crystal	symmetry	method	result
Sr3AgAl4	Pmmn	DFT-r2SCAN	interband ε2 (3 eV) 12; interband ε2 (5 eV) 3.8
Ca3LaAl8	R3m	DFT-r2SCAN	interband ε2 (0.5 eV) 111; interband ε2 (0.75 eV) 55; interband ε2 (1 eV) 29; interband ε2 (1.25 eV) 23; interband ε2 (1.5 eV) 26; interband ε2 (2 eV) 21
Ca2Ag9Sn	R-3m	DFT-r2SCAN	interband ε2 (0.5 eV) 77; interband ε2 (0.75 eV) 52; interband ε2 (1 eV) 55; interband ε2 (1.25 eV) 35; interband ε2 (1.5 eV) 25; interband ε2 (2 eV) 14
Zr3PdAu2Al3	P-62m	DFT-r2SCAN	interband ε2 (3 eV) 12; interband ε2 (5 eV) 11